1. orthorhombic Au2Ca5Ge2 (Cmce, #64): DFT-r2SCAN calculated band gap 0.00 eV
2. trigonal RhMgF6 (P312, #149): DFT-r2SCAN zz component of the Mg electric-field-gradient tensor in its principal axis system -0.32 ×10²¹ V/m², EFG asymmetry (Mg) 0.00, modulus of the magnesium nuclear quadrupole coupling e²Qq/h 1.56 MHz, highest Mg NQR frequency 0.467 MHz, zz component of the Rh electric-field-gradient tensor in its principal axis system 24.4 ×10²¹ V/m², EFG asymmetry (Rh) 0.00
3. B2 rhodium aluminide (Pm-3m, #221), uniaxial [110] strain of -2%: PET-OMat-S (machine-learned potential) (remark: without LO-TO splitting) maximum zone-center phonon frequency (no LO-TO splitting) 293 cm⁻¹
4. orthorhombic AlCuSc (Amm2, #38): DFT-r2SCAN bulk modulus 106 GPa
5. hexagonal Hg3AsS4Br (P6_3mc, #186): DFT-r2SCAN ΔE_f -0.28 eV per atom
6. monoclinic Li2GeSe3 (Cc, #9): DFT-r2SCAN E above hull 1 meV per atom, cohesive energy per atom 3.34 eV per atom, theoretical density 3.78 g/cm³
7. cubic Tb3Fe5O12 (terbium iron garnet) (Ia-3d, #230): optB86b-vdW (remark: 4f moments left out) spin contribution to the Fe magnetic moment 3.51 Bohr magnetons
8. AlB2-type VB2 (P6/mmm): r2SCANh a-axis length 2.980 Å, length of lattice vector c 2.991 Å [experiment: a = 3.001, c = 3.061 Å (AlB2 type)]
9. monoclinic CoCsF3 (C2/m, #12): r2SCAN+U and HSE06 max. polar LO freq. 474 cm⁻¹
10. monoclinic C18H16FNO (P2_1, #4): r2SCAN+rVV10 ΔE_f -0.07 eV per atom
11. monoclinic InMnCuTe3 (Cm, #8): r2SCAN+rVV10 bulk modulus 48 GPa
12. Heusler TiPd2Al (Fm-3m), (110) surface, 6.6 Å film: DFT-PBEsol work function 4.27 eV